DFT results

TiVTe4 in C2/m | r²SCAN+rVV10 | energy cost of exfoliation per unit area (ΔE_exf): 22.0 meV/Å^2 | energy cost per atom of exfoliating a layer: 89 meV per atom | monolayer density of states at the Fermi level: 0.37 per eV per atom | work function W of the 2D sheet: 5.11 eV | net moment μ_net of the free-standing layer: 1.5 μB per formula unit
cadmium(II) iodide (CdI2) in P-3m1 | r²SCAN+rVV10 | energy cost of exfoliation per unit area (ΔE_exf): 12.6 meV/Å^2 | energy cost per atom of exfoliating a layer: 65 meV per atom | monolayer ionization energy: 6.64 eV
Ti2TeS6 in C2/m | r²SCAN+rVV10 | energy cost of exfoliation per unit area (ΔE_exf): 17.2 meV/Å^2 | energy cost per atom of exfoliating a layer: 63 meV per atom | E_exf (lower-energy stacking): 19.0 meV/Å^2
PuTe3 in Cmcm | r²SCAN+rVV10 | energy cost of exfoliation per unit area (ΔE_exf): 22.8 meV/Å^2
Bi2O2(TeO3) in Aem2, orbitals: Bi O Te | r²SCAN+rVV10 | energy cost of exfoliation per unit area (ΔE_exf): 39.2 meV/Å^2 | Bi s contribution to the monolayer valence band maximum: 17 % | Bi p-projected share of the highest occupied states of the isolated monolayer: 5 % | O s contribution to the monolayer valence band maximum: 1 % | O p-projected share of the highest occupied states of the isolated monolayer: 70 % | Te s contribution to the monolayer valence band maximum: 2 %
Tl2Bi2SnO6 in P-3 | r²SCAN+rVV10 | energy cost of exfoliation per unit area (ΔE_exf): 20.4 meV/Å^2 | energy cost per atom of exfoliating a layer: 54 meV per atom | monolayer ionization energy: 5.40 eV
LaAuTeS in R-3m | r²SCAN+rVV10 | energy cost of exfoliation per unit area (ΔE_exf): 20.5 meV/Å^2 | energy cost per atom of exfoliating a layer: 48 meV per atom | E_exf (lower-energy stacking): 26.1 meV/Å^2 | work function W of the 2D sheet: 4.98 eV | single-layer thickness (outermost atoms, center to center): 8.70 Å
Ba2PdSn in R3m | r²SCAN+rVV10 | energy cost of exfoliation per unit area (ΔE_exf): 24.7 meV/Å^2 | energy cost per atom of exfoliating a layer: 119 meV per atom | monolayer density of states at the Fermi level: 0.32 per eV per atom | work function W of the 2D sheet: 2.39 eV | single-layer thickness (outermost atoms, center to center): 4.04 Å
PbBi2O4 in C2/m | r²SCAN+rVV10 | energy cost of exfoliation per unit area (ΔE_exf): 30.1 meV/Å^2
Y2MoTe3O12 in Pnma | r²SCAN+rVV10 | energy cost of exfoliation per unit area (ΔE_exf): 38.6 meV/Å^2 | exfoliation energy E_exf (dispersion term omitted): 19.3 meV/Å^2
Al2Te5 in C2/m | r²SCAN+rVV10 | energy cost of exfoliation per unit area (ΔE_exf): 16.7 meV/Å^2 | energy cost per atom of exfoliating a layer: 79 meV per atom | monolayer ionization energy: 5.16 eV
ScHBrCl in P6_3mc | r²SCAN+rVV10 | energy cost of exfoliation per unit area (ΔE_exf): 15.0 meV/Å^2 | energy cost per atom of exfoliating a layer: 40 meV per atom | work function difference ΔΦ between the two faces of the monolayer: 0.24 eV | single-layer thickness (outermost atoms, center to center): 3.53 Å | strain ε of the layer when freed from the bulk: 0.0 %
Mn2NbS6 in C2/m | r²SCAN+rVV10 | energy cost of exfoliation per unit area (ΔE_exf): 20.8 meV/Å^2 | exfoliation energy E_exf (dispersion term omitted): 3.77 meV/Å^2
AuNb2Se6 in C2/m | r²SCAN+rVV10 | energy cost of exfoliation per unit area (ΔE_exf): 22.8 meV/Å^2 | exfoliation energy E_exf (dispersion term omitted): 5.34 meV/Å^2
palladium phosphide sulfide (PdPS) in Pbcn | r²SCAN+rVV10 | energy cost of exfoliation per unit area (ΔE_exf): 28.8 meV/Å^2 | energy cost per atom of exfoliating a layer: 78 meV per atom | monolayer ionization energy: 5.98 eV | χ (monolayer): 4.57 eV
Ta2MoSeS5 in Cm | r²SCAN+rVV10 | energy cost of exfoliation per unit area (ΔE_exf): 23.5 meV/Å^2 | exfoliation energy E_exf (dispersion term omitted): 4.8 meV/Å^2
FeOs2O8 in P-3 | r²SCAN+rVV10 | energy cost of exfoliation per unit area (ΔE_exf): 22.5 meV/Å^2 | energy cost per atom of exfoliating a layer: 47 meV per atom | monolayer density of states at the Fermi level: 0.36 per eV per atom | work function W of the 2D sheet: 6.14 eV
BiSbBr6 in C2 | r²SCAN+rVV10 | energy cost of exfoliation per unit area (ΔE_exf): 11.1 meV/Å^2 | energy cost per atom of exfoliating a layer: 60 meV per atom | monolayer ionization energy: 6.96 eV
AlRhCl6 in C2 | r²SCAN+rVV10 | energy cost of exfoliation per unit area (ΔE_exf): 13.2 meV/Å^2 | energy cost per atom of exfoliating a layer: 50 meV per atom | monolayer ionization energy: 7.26 eV | χ (monolayer): 4.84 eV | single-layer thickness (outermost atoms, center to center): 2.65 Å
C16H12N2O5Pb in C2/c | r²SCAN+rVV10 | energy cost of exfoliation per unit area (ΔE_exf): 31.1 meV/Å^2 | energy cost per atom of exfoliating a layer: 34 meV per atom | monolayer ionization energy: 3.80 eV
SnSb2Te4 in R-3m | r²SCAN+rVV10 | energy cost of exfoliation per unit area (ΔE_exf): 19.4 meV/Å^2 | energy cost per atom of exfoliating a layer: 45 meV per atom | monolayer ionization energy: 4.94 eV
platinum ditelluride (PtTe2) in P-3m1 | r²SCAN+D4 | energy cost of exfoliation per unit area (ΔE_exf): 23.2 meV/Å^2 | exfoliation energy E_exf (dispersion term omitted): 5.97 meV/Å^2
Bi3As in R3m | r²SCAN+rVV10 | energy cost of exfoliation per unit area (ΔE_exf): 34.4 meV/Å^2 | energy cost per atom of exfoliating a layer: 140 meV per atom | work function difference ΔΦ between the two faces of the monolayer: 0.34 eV
PtSn2Se2 in Pca2_1 | r²SCAN+rVV10 | energy cost of exfoliation per unit area (ΔE_exf): 26.2 meV/Å^2 | exfoliation energy E_exf (dispersion term omitted): 6.9 meV/Å^2
germanium phosphide (GeP) in P-3m1 | r²SCAN+rVV10 | energy cost of exfoliation per unit area (ΔE_exf): 16.9 meV/Å^2 | energy cost per atom of exfoliating a layer: 48 meV per atom | E_exf (lower-energy stacking): 18.1 meV/Å^2 | monolayer ionization energy: 6.02 eV
Cd(SH)Br in P6_3mc | r²SCAN+rVV10 | energy cost of exfoliation per unit area (ΔE_exf): 22.7 meV/Å^2 | energy cost per atom of exfoliating a layer: 82 meV per atom | work function difference ΔΦ between the two faces of the monolayer: 2.40 eV | single-layer thickness (outermost atoms, center to center): 4.17 Å
MoTe2 in C2/m | r²SCAN+rVV10 | energy cost of exfoliation per unit area (ΔE_exf): 20.8 meV/Å^2 | energy cost per atom of exfoliating a layer: 76 meV per atom | monolayer density of states at the Fermi level: 0.17 per eV per atom | monolayer band overlap: 0.18 eV | work function W of the 2D sheet: 4.69 eV
SbTe3 in P-3m1 | r²SCAN+rVV10 | energy cost of exfoliation per unit area (ΔE_exf): 23.3 meV/Å^2 | exfoliation energy E_exf (dispersion term omitted): 6.1 meV/Å^2
InSbTe3 in R3m | vdW-DF-cx | energy cost of exfoliation per unit area (ΔE_exf): 24.6 meV/Å^2